With PET-OMAD-S (machine-learned potential), we obtain for ordered HfSi0.75Ge0.25 [P2/m, monoclinic] a unit-cell volume of 139.9 Å³ and a number of atoms in the cell of 8.
Calculations on Co3Ga [Fm-3m, cubic] with LDA yield a volume of the conventional unit cell (16 atoms) of 171.6 Å³ and a volume per atom of 10.72 Å³.
Calculations on AlN [P-6m2] with rVV10 yield a unit cell volume (Z = 2) of 51.54 Å³ and a volume per atom of 12.89 Å³.
Calculations on PtSO [R3m, rhombohedral] with PBE+D3(BJ) yield a cell volume (hexagonal axes) of 151.4 Å³ and a number of atoms in the cell of 9.
With MACE-MPA-0 (machine-learned potential), we obtain for AlGaAs2 [Cm, monoclinic] a unit cell volume of 564.4 Å³ and a number of formula units Z of 6.
Calculations on ScInTe2 [P-3m1, trigonal] with PET-MAD-S 1.6 (machine-learned potential) yield a cell volume (Z = 1) of 125.0 Å³.
Calculations on MgZr6Sn [P-6m2, hexagonal] with HSE06 yield a unit cell volume of 178.6 Å³ and a number of atoms in the cell of 8.
With rev-vdW-DF2, we obtain for TaWSSe3 [P3m1, trigonal] a unit-cell volume of 125.1 Å³ and a number of atoms in the cell of 6.
With LDA, we obtain for B1 cadmium(II) sulfide a cell volume (8 atoms) of 151.7 Å³.
With LDA, we obtain for Ga4PSb3 [P3m1, trigonal] a cell volume of 205.6 Å³, a number of formula units Z of 1 and a volume per atom of 25.70 Å³.
Calculations on ZnCd2O3 [Cmc2_1, orthorhombic] with r²SCAN yield a cell volume of 349.8 Å³ and a number of formula units Z of 4.
Calculations on ordered W0.5Mo0.5O3 [P42_12, tetragonal] with MACE-MPA-0 (machine-learned potential) yield a conventional cell volume (16 atoms) of 230.6 Å³.
With PET-OMat-S (machine-learned potential), we obtain for BaBiO2Br [I4mm, tetragonal] a volume of the unit cell of 240.4 Å³, a number of formula units Z of 2 and a volume per atom of 24.04 Å³.
Calculations on Ti7Nb [Im-3m] with MACE-MPA-0 (machine-learned potential) yield a cell volume of 273.8 Å³, a number of atoms in the cell of 16 and a volume per atom of 17.11 Å³.
With GGA-PBEsol, we obtain for hcp lutecium a volume of the conventional unit cell of 55.01 Å³ and a number of atoms in the cell of 2.
Calculations on K2LiSb [Cmcm, orthorhombic] with GGA-PBE yield a unit cell volume of 577.6 Å³ and a number of atoms in the cell of 16.